First-principles data

r²SCAN run on Bi4 Hf2 Ni4 Zr1 (I-42m, no. 121), absolute temperature 300 K finished: lattice thermal conductivity (a) = 7.2 W/(m K), lattice thermal conductivity (b) = 7.2 W/(m K), lattice thermal conductivity (c) = 7.0 W/(m K)
r2SCAN+U run on Ba3CaFe2O9 (P63/mmc), at 600 K finished: lattice thermal conductivity (a) = 1.4 W/(m K), lattice thermal conductivity (b) = 1.4 W/(m K), lattice thermal conductivity (c) = 1.7 W/(m K)